Simulation summary

orthorhombic TlBeCrS$_3$ (space group Cmcm, orthorhombic) by r2SCAN → formation energy -0.93 eV/atom
trigonal SrBe$_2$P$_2$ (space group P-3m1, trigonal) by r2SCAN+rVV10 → formation energy -0.81 eV/atom
orthorhombic ordered Rb$_{0.5}$K$_{0.5}$PtO$_2$ (space group Amm2, orthorhombic) by r2SCAN → formation energy -1.05 eV/atom
NbIr5Al4 (space group P4/mmm) by BEEF-vdW → formation energy -0.91 eV/atom
monoclinic BaCuSnSe$_3$ (space group P2$_1$/m, monoclinic) by r2SCAN+rVV10 → formation energy -1.00 eV/atom
trigonal Bi$_4$InTe$_7$ (space group P-3m1, trigonal) by r2SCAN+rVV10 → formation energy -0.28 eV/atom
rhombohedral IrPt$_2$Ag (space group R-3m, rhombohedral) by r2SCAN → formation energy 0.05 eV/atom
tetragonal CeNiSi (space group I4$_1$md, tetragonal) by r2SCAN → formation energy -0.74 eV/atom
RuRh (space group P-6m2) by r2SCAN → formation energy 0.03 eV/atom
tetragonal Y$_2$IrCu$_3$Ge$_4$ (space group P-4m2, tetragonal) by r2SCAN → formation energy -0.55 eV/atom
tetragonal Ti$_2$Ni$_3$Zn (space group P4/mmm, tetragonal) by r2SCAN → formation energy -0.34 eV/atom
orthorhombic ordered Na$_2$AuP$_{0.5}$Sb$_{0.5}$ (space group Amm2, orthorhombic) by LDA (remark: doubtful: it includes the strain energy of another functional's geometry) → formation energy -0.44 eV/atom